Calculated properties

## half-Heusler ErAuSn in F-43m
r2SCAN results
⟨ε_∞⟩: 19.33

## In3GaNAs3 in Amm2
PBEsol results
lowest ω_opt(Γ) (< 0 if imaginary): 23.73 cm⁻¹

## Fd-3m TiW(111) [bcc (111)] on I-42m Cu2WS4(001)
r²SCAN+rVV10 with HSE06 band edges results
remark: this method failed a lab check: a barrier's change between two metals on one substrate
Φ_Bn: 0.49 eV
Φ_Bp: 1.82 eV

## Ca3Ni4Sn4 in I-43m
r2SCAN results
interband ε_2 at 3 eV: 13
interband ε_2 at 5 eV: 6.7

## Ta2 Ti1 in P63/mmc
rMS-RPBEl results
DOS within ~0.4 eV of E_F: 1.589 states/eV per atom

## Co3 Hf2 Mn1 in P63/mmc
TM results
remark: not the ground state; doubtful: the result may owe much to the strain of another method's geometry
maximum site-projected spin moment: 2.309 μB

## Cs2TaI5Cl in I4mm
r²SCAN+rVV10 results
energy above the ground-state hull: 2 meV atom⁻¹
cohesive energy per atom: 3.33 eV atom⁻¹
calculated density: 5.05 g/cm³
spin-orbit-corrected formation energy per atom: -1.270 eV atom⁻¹

## MgMn2 in P63/mmc
r2SCAN results
K_0: 53 GPa